First-principles data

At the PET-OMat-S (machine-learned potential) level, NiRuW2 (P4/mmm) shows a volume of the unit cell (4 atoms) of 56.66 Å³. At the r²SCAN+rVV10 level, BrCa2N (R-3m) shows a conventional cell volume (hexagonal axes) of 240.8 Å³ and a number of formula units Z of 3. According to HSE06, Al2CaN2O (Cmc2_1) has a cell volume of 293.0 Å³, a number of atoms in the cell of 24 and a volume per atom of 12.21 Å³. According to PET-OMat-S (machine-learned potential), tetragonal ClLaO (P4/nmm) has a volume of the conventional unit cell of 119.1 Å³ and a number of atoms in the cell of 6. According to HSE12s, Au7Fe (I4/mmm) has a volume of the unit cell of 278.9 Å³ and a number of formula units Z of 2. According to r²SCAN+U, Fe2MgNa3O12P3 (C2/c) has a cell volume V of 943.3 Å³, a number of formula units Z of 4 and a volume per atom of 11.23 Å³. At the HSE06 level, Rb2CdO2 (Pbcn) shows a cell volume (20 atoms) of 427.8 Å³. At the GFN1-xTB (tight binding) level, NbS6Se2W3 (P3m1) shows a unit cell volume (12 atoms) of 206.8 Å³. According to HSE06, TaGe (P-6m2) has a unit cell volume of 33.44 Å³, a number of atoms in the cell of 2 and a volume per atom of 16.72 Å³. At the r2SCAN level, HfMo2O8 (P4/nnc) shows a volume of the unit cell (22 atoms) of 327.1 Å³ and a volume per atom of 14.87 Å³. According to PBEsol, Co2Ga4Zr3 (C2/m) has a cell volume V of 290.2 Å³ and a number of atoms in the cell of 18. According to r2SCAN, Ga6Mn2Zr3 (Pmmn) has a conventional cell volume (Z = 2) of 373.8 Å³.